First-principles data

| crystal | space group | functional | result |
|---|---|---|---|
| In3AlP4 | R3m | PET-OMAD-S (machine-learned potential) | conventional cell volume (hexagonal axes, 24 atoms) 578.3 Å³ |
| TiMoCr4 | F-43m | DFT (r2SCAN) | unit cell volume (Z = 4) 313.2 Å³ |
| FeCu₄ZnAl₂ | P4/mmm, #123 | DFT (r2SCAN) | unit cell volume 100.0 Å³; number of atoms in the cell 8; volume per atom 12.50 Å³ |
| WAlC₂ | P3m1, #156 | optB88-vdW | cell volume 51.17 Å³; number of atoms in the cell 4; volume per atom 12.79 Å³ |
| Ag₃InGa₂Se₆ | C2/m, #12 | PET-OMAD-S (machine-learned potential) | conventional cell volume 488.1 Å³; number of atoms in the cell 24 |
| Sn3S4Se2 | C2/m | DFT (LDA) | unit cell volume (18 atoms) 408.2 Å³ |
| Ga₄PN₃ | Cm, #8 | PET-OMAD-S (machine-learned potential) | volume of the unit cell 218.0 Å³; number of atoms in the cell 16 |
| InBiTe₂ | R3m, #160 | DFT-PBEsol | cell volume (hexagonal axes) 397.5 Å³; number of formula units Z 3 |
| RbK₂VSe₄ | I4̄2m, #121 | r2SCAN+rVV10 | cell volume V 501.8 Å³; number of atoms in the cell 16 |
| ordered Fr₂KI₀.₅Cl₂.₅ | P3̄m1, #164 | hybrid DFT (HSE06) | cell volume V 522.8 Å³; number of atoms in the cell 12; volume per atom 43.57 Å³ |
| In₂AlPSb₂ | P3m1, #156 | PET-MAD-S 1.6 (machine-learned potential) | cell volume 178.7 Å³; number of formula units Z 1; volume per atom 29.79 Å³ |
| carbon dioxide | Pbcn, #60 | vdW-DF3-opt2 | volume of the unit cell (Z = 4) 169.8 Å³ |